Zr3Rh2AuAl3 (P-62m), (10-10) surface, 6.3 Å film / PBEsol+DMFT / electronic specific heat coefficient Cel/T 20.754 mJ/(mol K²)
rhombohedral Sr3SbO6 (R-3) / r2SCAN / E above hull 84 meV per atom / energy of cohesion 4.94 eV atom⁻¹ / total density of states (TDOS) at EF 0.71 per eV per atom / unrenormalized Sommerfeld coefficient γ0 16.8 mJ/(mol K²) / calculated density 4.81 g/cm³ / E_form (SOC) -2.439 eV atom⁻¹
CoSe, two-dimensional structure, two monolayers in the same orientation, selenium above selenium / PBEsol+DMFT / electronic specific heat coefficient Cel/T 6.302 mJ/(mol K²)
hexagonal Ti4N3S (P63/mmc) / r2SCAN / E above hull 51 meV per atom / energy of cohesion 6.33 eV atom⁻¹ / total density of states (TDOS) at EF 0.39 per eV per atom / unrenormalized Sommerfeld coefficient γ0 7.28 mJ/(mol K²) / calculated density 5.15 g/cm³
orthorhombic Ti2NbP (Cmcm) / r2SCAN / E above hull 0.0 meV per atom / energy of cohesion 5.68 eV atom⁻¹ / total density of states (TDOS) at EF 0.62 per eV per atom / unrenormalized Sommerfeld coefficient γ0 5.80 mJ/(mol K²) / calculated density 5.86 g/cm³
BiCoGaO6 (P321) / PET-OMat, harmonic, at constant volume, on a structure that the potential relaxed and DFT didn't / harmonic heat capacity at 298 K by a learned potential 172.8 J/(mol K)
monoclinic MnNbTe4 (P2/m) / r2SCAN+rVV10 / E above hull 65 meV per atom / energy of cohesion 3.80 eV atom⁻¹ / total density of states (TDOS) at EF 0.37 per eV per atom / unrenormalized Sommerfeld coefficient γ0 5.22 mJ/(mol K²) / calculated density 6.58 g/cm³ / E_form (SOC) -0.420 eV atom⁻¹
orthorhombic Mn2SiB2 (Cmmm) / r2SCAN / E above hull 77 meV per atom / energy of cohesion 5.00 eV atom⁻¹ / total density of states (TDOS) at EF 0.17 per eV per atom / unrenormalized Sommerfeld coefficient γ0 1.95 mJ/(mol K²) / calculated density 5.83 g/cm³